DFT results

V4AlC3 MAX phase (space group P63/mmc)
functional: OFR2
magnetization M: 0.00 μB per atom

hexagonal Ni3Ga2Al (space group P6/mmm, No. 191)
functional: DFT (r2SCAN)
magnetization M: 0.00 μB per atom